GGA-PBEsol gives C40 chromium disilicide (uniaxial ε_[0001] = -3.6%, ε⊥ = 0) a strain energy of 23.14 meV/atom and a uniaxial tensile stress (negative in compression) of -18.54 GPa.